{"formula": "CuAs11S12Br12", "sg": "P1", "xc": "HSE06+D3", "remark": "the magnetic order is undecided", "total spin moment [μB/formula unit]": 2.00}
{"formula": "PbRuK2H6", "sg": "Fm-3m", "xc": "r2SCAN+rVV10", "magnetic moment [μB/formula unit]": 0.00}
{"formula": "InZr3", "sg": "Pm-3m", "xc": "DFT (r2SCAN)", "total spin moment [μB per formula unit]": 0.00}
{"formula": "Co13Fe4Nd2", "sg": "R3m", "xc": "DFT (r2SCAN)", "remark": "4f moments left out", "magnetic moment per formula unit [μB]": 32.34}
{"formula": "Sn2CoCdO6", "sg": "R3", "xc": "revTPSS", "remark": "another spin order may be lower", "total spin moment per formula unit [μB]": 3.00}
{"formula": "Ta3Si", "sg": "Pnma", "xc": "DFT (r2SCAN)", "M_tot per f.u. [Bohr magnetons]": 0.00}
{"formula": "spinel zinc gallate", "xc": "hybrid DFT (HSE06)", "total magnetic moment [μB per formula unit]": 0.00}
{"formula": "LaMnO3 (lanthanum manganite)", "sg": "Pm-3m", "xc": "DFT (PBEsol)", "total magnetic moment [μB per formula unit]": 3.64}
{"formula": "Hf2BN", "sg": "Cmcm", "xc": "r2SCAN+rVV10", "total magnetic moment [μB per formula unit]": 0.00}
{"formula": "ThBa2O4", "sg": "Pbam", "xc": "DFT (r2SCAN)", "magnetic moment [μB per formula unit]": 0.00}
{"formula": "α-strontium cyanamide", "xc": "DFT (r2SCAN)", "net magnetic moment [μB/formula unit]": 0.00}
{"formula": "Be2MgS3", "sg": "Cc", "xc": "r2SCAN+rVV10", "total spin moment [μB per formula unit]": 0.00}
{"formula": "HgPd", "sg": "Imma", "xc": "DFT (r2SCAN)", "total magnetic moment [μB/formula unit]": 0.00}
{"formula": "MgNiVO9P2", "sg": "Pnma", "xc": "r2SCAN+U", "net magnetic moment [μB/formula unit]": 0.00}
{"formula": "Sc2SbSe", "sg": "Pmmn", "xc": "DFT (r2SCAN)", "M_tot per f.u. [Bohr magnetons]": 0.00}
{"formula": "ilmenite (ferrous titanate)", "xc": "vdW-DF2", "total magnetic moment [μB per formula unit]": 4.0}